DFT results

Ni6RuPt5 (Immm) by r²SCAN → field gradient Vzz (Ru) 2.49 ×10²¹ V/m², quadrupole coupling size (Ru) 27.7 MHz, highest NQR line (Ru) 8.29 MHz
Fe4Ni4Rh5 (I4/m) by r²SCAN → field gradient Vzz (Fe) -2.29 ×10²¹ V/m², field gradient's asymmetry (Fe) 0.48, field gradient Vzz (Ni) -1.45 ×10²¹ V/m², field gradient's asymmetry (Ni) 0.70, quadrupole coupling size (Ni) 5.68 MHz, highest NQR line (Ni) 3.07 MHz
Y2MgCu2 (Immm) by r²SCAN → field gradient Vzz (Cu) 4.00 ×10²¹ V/m², field gradient's asymmetry (Cu) 0.12, quadrupole coupling size (Cu) 21.3 MHz, highest NQR line (Cu) 10.7 MHz
ordered Zr0.5Ti0.5Mn2 (C2/m) by r²SCAN → field gradient Vzz (Zr) -2.53 ×10²¹ V/m², field gradient's asymmetry (Zr) 0.36, quadrupole coupling size (Zr) 10.7 MHz, highest NQR line (Zr) 3.15 MHz, field gradient Vzz (Ti) -1.18 ×10²¹ V/m², field gradient's asymmetry (Ti) 0.71
ZrFe2BC (Cmcm) by r²SCAN → field gradient Vzz (Zr) 7.02 ×10²¹ V/m², field gradient's asymmetry (Zr) 0.17, quadrupole coupling size (Zr) 29.9 MHz, highest NQR line (Zr) 8.91 MHz, field gradient Vzz (Fe) 2.92 ×10²¹ V/m², field gradient's asymmetry (Fe) 0.45
Na3Sr3SbAs2 (P-62m) by r2SCAN+rVV10 → field gradient Vzz (As) -0.182 ×10²¹ V/m², field gradient's asymmetry (As) 0.00, quadrupole coupling size (As) 1.37 MHz, highest NQR line (As) 0.686 MHz
Cs2NaRhH6 (P-3m1) by r²SCAN → field gradient Vzz (Cs) 10.7 ×10²¹ V/m², field gradient's asymmetry (Cs) 0.00, quadrupole coupling size (Cs) 0.884 MHz, highest NQR line (Cs) 0.190 MHz, field gradient Vzz (Na) -3.57 ×10²¹ V/m², field gradient's asymmetry (Na) 0.00
RbBiZnS3 (P2_1/m) by r2SCAN+rVV10 → field gradient Vzz (Rb) -2.08 ×10²¹ V/m², field gradient's asymmetry (Rb) 0.72, quadrupole coupling size (Rb) 6.70 MHz, highest NQR line (Rb) 3.63 MHz, field gradient Vzz (Bi) -16.4 ×10²¹ V/m², field gradient's asymmetry (Bi) 0.25
La5SnTe4 (I4/m) by r2SCAN+rVV10 → field gradient Vzz (Sn) 3.55 ×10²¹ V/m², field gradient's asymmetry (Sn) 0.00, field gradient Vzz (Te) 1.93 ×10²¹ V/m², field gradient's asymmetry (Te) 0.11
Sc2RuAl3 (R-3m) by r²SCAN → field gradient Vzz (Sc) 1.17 ×10²¹ V/m², field gradient's asymmetry (Sc) 0.00, quadrupole coupling size (Sc) 6.24 MHz, highest NQR line (Sc) 1.34 MHz, field gradient Vzz (Ru) 1.57 ×10²¹ V/m², field gradient's asymmetry (Ru) 0.00
Ca4ZnO5 (I4) by r²SCAN → field gradient Vzz (Ca) -1.64 ×10²¹ V/m², field gradient's asymmetry (Ca) 0.41, quadrupole coupling size (Ca) 1.62 MHz, highest NQR line (Ca) 0.342 MHz, field gradient Vzz (Zn) 0.49 ×10²¹ V/m², field gradient's asymmetry (Zn) 0.00
manganese(III) sulfide (Mn2S3) (P-31c) by r²SCAN → field gradient Vzz (S) -4.01 ×10²¹ V/m², field gradient's asymmetry (S) 0.79, quadrupole coupling size (S) 6.73 MHz, highest NQR line (S) 3.70 MHz